Simulation summary

compound & symmetry & system & theory & remark & result \\
\hline
FGaO6P2 & #15 & - & DFT (r2SCAN) & - & calculated density 3.21 g/cc \\
MgPd2Al & Fm-3m & - & DFT (r2SCAN) & - & real part of the dielectric function at 633 nm -8.6; imaginary dielectric function ε2(633 nm) 3.4 \\
Cu2Ge & #189 & - & DFT (r2SCAN) & - & volume per atom 14 Å³/atom \\
beta-AgO3V & #8 & missing oxygen atom, on the 2a site, fractional coordinates 0.43, 0, 0.85 & r²SCAN with HSE06 band edges & - & emission bandwidth at 300 K for hole capture by a center of charge +1 0.48 eV \\
CLa2Ru2Zn2 & #12 & - & DFT (r2SCAN) & metallic, and in good metals electrons carry most of the heat & bulk/shear modulus ratio 2.65; longitudinal sound velocity 4.08 km s⁻¹; sound velocity vT (shear mode) 2.04 km s⁻¹; average speed of sound 2.29 km s⁻¹; Debye temperature θD 255 K; minimum lattice thermal conductivity 0.63 W/(m·K) \\
AsBa2CaO6 & #225 & - & DFT (r2SCAN) & - & mean-field critical temperature 167 K; Curie–Weiss temperature 167 K; magnon bandwidth 711 meV \\
Fm-3m Au(110) on Cmc21 BaZnF4(010) & - & - & r²SCAN+rVV10 & - & closest atomic contact across the interface 2.46 Å; interface dipole 0.945 eV \\
Pm-3m TiIr3(100) on F-43m GaSb(100) & - & - & r²SCAN+rVV10 & this method failed a lab check: work of separation & interfacial work of separation 3.42 J m-2 \\
CdMgRh8Si2Zn4 & #139 & - & HISS & - & calculated band gap Eg 0.0 eV \\
Pu2C3 & I-43d & - & DFT (r2SCAN) & - & distance between nearest carbon atoms 1.35 Å; closest Pu–C contact distance 2.54 Å \\
Pd2Au3Sn2 & C2/m & 119Sn Mössbauer spectrum & DFT (r2SCAN) & - & δ(Sn) relative to CaSnO3 or SnO2 2.01 mm/s; Mössbauer quadrupole splitting of tin 1.01 mm/s; EFG tensor eigenvalue Vzz for Sn -12.1 ×10²¹ V/m²; ηQ(Sn) 0.23 \\
amorphous Ti79Pb21 oxide & - & - & r²SCAN+rVV10 & a learned potential made the glass & mass density (ρ) 5.12 g/cc \\
CuHoS2 & #62 & hydrogen interstitial, growth conditions giving the lowest defect formation energy & r²SCAN with HSE06 band edges & - & formation energy for EF in the middle of the band gap 1.69 eV \\
BiEu2S4 & #62 & - & DFT (r2SCAN) & - & Js 0.88 T; spin polarization P at the Fermi energy 100 % \\
TaCoNi4 & F-43m & - & r²SCAN with spin–orbit coupling & - & orbital magnetic moment of tantalum with spins along the a axis -0.009 Bohr magnetons; orbital magnetic moment of cobalt with spins along the a axis 0.077 Bohr magnetons; orbital magnetic moment of nickel with spins along the a axis 0.009 Bohr magnetons \\
Ni2SY8 & #12 & - & DFT (r2SCAN) & - & incompressibility 52 GPa \\